DFT-r2SCAN predicts that MoIr (P4/mmm) has a reflectivity at 450 nm of 63 %, a reflectivity at 550 nm of 62 %, a reflectivity at 633 nm of 62 % and a reflectivity at 650 nm of 62 %.
BLYP gives MoTlOF2 (P4/mmm) (P4/mmm atomic arrangement) a D(E) averaged from about 0.4 eV below to about 0.4 eV above EF of 0.554 states/eV per atom and a highest spin magnetic moment among all atomic sites of 0.000 μB.
rVV10 predicts that TaWSe4 (Pmma) has a bulk modulus of 49 GPa.
r2SCAN+U+rVV10 predicts that Hg3VO2F6 (C2/m) has an EFG tensor eigenvalue Vzz for V of 10.4 ×10²¹ V/m², a V quadrupolar asymmetry parameter ηQ of 0.15, a V quadrupolar coupling constant CQ (absolute value) of 13.1 MHz, a maximum vanadium nuclear quadrupole resonance (NQR) frequency of 2.79 MHz, an EFG tensor eigenvalue Vzz for O of -14.5 ×10²¹ V/m² and an O quadrupolar asymmetry parameter ηQ of 0.14.
DFT-r2SCAN predicts that migration of the Cu interstitial in LiTaO3 (lithium tantalate) (rhombohedral, singly positive) (remark: this method missed its lab check) has a barrier height for (0 0 1) in-plane migration of 0.69 eV.
PET-OMat-S (machine-learned potential) predicts that Fe8Co3Pt2Ni3 (Amm2) ((100) biaxial strain, ε = -1.6%) has a strain energy Es of 5.697 meV per atom and an average in-plane stress (σxx + σyy)/2 (tensile > 0) of -4.763 GPa.
DFT-PBEsol gives V2MoPd (P4/mmm) a C13 of 158.8 GPa, a C33 of 320.3 GPa, a C44 of 73.60 GPa, a Poisson's ratio (Hill) of 0.351, a longitudinal sound velocity vl (polycrystalline) of 5.925 km/s and a polycrystalline shear wave velocity of 2.842 km/s.
r2SCAN+rVV10 gives Na6MnSe4 (P63mc) an electron DOS mass mde of 0.28 m_0, an effective DOS Nc (T = 300 K) of 3.7e+18 cm^-3, an energy offset of the next same-spin conduction band of 0.87 eV, an effective mass (holes) of 4.4 m_0, a hole density-of-states effective mass of 4.0 m_0 and an effective density of states for holes at T = 300 K of 2e+20 cm^-3.
DFT-r2SCAN predicts that SrCa2Cu6 (P6/mmm) has a product of resistivity and electron mean free path along the least favourable axis of 18.9 ×10⁻¹⁶ Ω m².
r2SCAN+rVV10 with HSE06 band edges gives Mn on Cu's site in Cu2SiTe3 (Cc) (site 4a at 0.01 0.25 0.5, in the growth that favours it most) a charge-state 0 formation energy (EF at the VB maximum) of 1.17 eV and a charge-state -1 formation energy (EF at the VB maximum) of 2.28 eV.
r2SCAN+rVV10 predicts that cubic HfN (100) on a tetragonal TiAlN2 (001) [rock salt (100)] substrate has a work of separation (WoS) of 1.61 J/m2, a shortest distance across the interface of 2.18 Å and a ΔΦ (HfN relative to TiAlN2) of 0.570 eV.
DFT-r2SCAN predicts that Sr2Au3In6 (P-62m) has a reflectance trough wavelength of 440 nm and a dip reflectance of 58 %.
DFT-HSE06 gives Cr3SBr4Cl3 (P3m1) a computed smallest direct gap of 2.84 eV.
DFT-r2SCAN gives Y3Ir2Si2 (Pbcm) a g(EF) of 0.47 per eV per atom.
r2SCAN+SOC predicts that an Y dopant on a Nb site in A15 niobium-germanium (Pm-3n) (sublattice concentration 1/24) has an energy of substitution of 1.3 eV.
DFT-r2SCAN predicts that Zr5Sn3Sb (P63/mcm) has a reflectivity at 450 nm of 45 %, a reflectivity at 550 nm of 43 %, a reflectivity at 633 nm of 52 % and a reflectivity at 650 nm of 53 %.
r2SCAN+rVV10 predicts that C10H12FeN6O2PdS4 (P-1) has an average second-order on-site IFC of Fe atoms of 158 N/m, an average second-order on-site IFC of Pd atoms of 185 N/m, an average second-order on-site IFC of C atoms of 790 N/m, an average second-order on-site IFC of O atoms of 483 N/m, an average second-order on-site IFC of N atoms of 617 N/m and an average second-order on-site IFC of H atoms of 230 N/m.
DFT-r2SCAN gives VRu2Rh (P4/mmm) a colour parameter L* of 88, a colour parameter a* of -2, a CIELAB b* of -1 and a chroma in the CIE L*a*b* colour space of 2.
PBEsol+DMFT gives HfAuNiCu (Pmmm) a highest long-lived on-site d-electron moment in the paramagnetic (PM) phase of 0.074 μB, an instantaneous d-shell moment (maximum over sites) of 1.022 μB and a quasiparticle mass enhancement factor m*/mb of 1.082.
r2SCAN with spin–orbit coupling gives n-type conduction in Bi2Sn4Se7 (C2/m) (remark: The undoped crystal's own electrons and holes change the coefficient by 10 μV/K or more up to 10²⁰ per cm³ at 300 K, up to 10²⁰ at 600 K and up to 10²¹ at 900 K, and the second set's often at heavier doping and lower temperature too. Those values hang on the overlap, and on giving electrons and holes the same relaxation time. r2SCAN can close a real gap. HSE06 gives these bands no gap) a peak τ-scaled power factor σS²/τ at 300 K of 18 ×10¹⁰ W/(m K² s), a peak τ-scaled power factor σS²/τ at 600 K of 21 ×10¹⁰ W/(m K² s) and a peak τ-scaled power factor σS²/τ at 900 K of 22 ×10¹⁰ W/(m K² s).
DFT-r2SCAN gives Ca2Ir3PdGe4 (P-4m2) a Ca 3d PDOS at EF (states/eV/Ca atom) of 0.44, an Ir 5d PDOS at EF (states/eV/Ir atom) of 0.63, a Pd 4d PDOS at EF (states/eV/Pd atom) of 0.35, a Ge 4s PDOS at EF (states/eV/Ge atom) of 0.054 and a Ge 4p PDOS at EF (states/eV/Ge atom) of 0.47.
DFT-PBEsol predicts that Ru3Ni(11-20) surface (P-6m2) (slab thickness = 5.3 Å) has a surface energy γ of 3.5 J/m2.
DFT-r2SCAN predicts that NbFe6Al6 (Immm) has a D_calc of 5.62 g cm⁻³.
DFT-r2SCAN predicts that SrEu2V2O8 (R-3m) has an electron DOS mass mde of 3.0 m_0, an effective DOS Nc (T = 300 K) of 1.3e+20 cm^-3, an energy offset of the next same-spin conduction band of 0.23 eV, an E_CBM(opposite spin) − E_CBM of 0.26 eV, a hole density-of-states effective mass of 39 m_0 and an effective density of states for holes at T = 300 K of 6.1e+21 cm^-3.